stannite Cu2CdSnSe4 (I-42m) (face: (0 0 1)) was studied in r2SCAN meta-GGA, where its share of the equilibrium shape on {001} equals 30.2 %.